DFT results

[hybrid DFT (HSE06)] MgMnRu₂ (R3̄m, #166): net moment = 0.28 μB per atom
[r2SCAN+D3(BJ)-ATM] ordered SnS₁.₅Se₀.₅, iodine at the selenium position in a sheet, on 1 of 6 sublattice sites: theoretical widest gap near the Fermi level = 1.484 eV, theoretical gap between filled and empty levels = 0.000 eV
[hybrid DFT (HSE06)] Mg3FeSi2O8 (Pmc21): theoretical band gap = 3.73 eV
[r2SCAN + SOC] Cr₂Pd₆Au (Fmmm, #69): orbital moments (spins along b, Au) = 0.004 μB, orbital moments (spins along c, Au) = 0.004 μB